According to G0W0@r2SCAN, with the vacuum from r2SCAN, the (010) facet of Sc2OSe2 in C2/m (remark: about 1.2 eV more on a face of like energy) has a surface G₀W₀ ionisation potential (IP) of 5.77 eV and a surface G0W0 electron affinity of 3.23 eV.